Simulation summary

Within r²SCAN, CoHfGe in Pnma is found to have a Drude plasma energy ħΩ_p of 1.78 eV, an rms Fermi velocity ⟨v_F²⟩^(1/2) of 2.11 ×10⁵ m/s, an electrical resistivity times electron MFP of 36.4 ×10⁻¹⁶ Ω m², a minimum unscreened plasma frequency of 1.66 eV, a Drude plasma energy (maximum over directions) of 1.98 eV and an electrical resistivity times electron mean free path (ρ·λ) for transport along the best axis of 31.3 ×10⁻¹⁶ Ω m².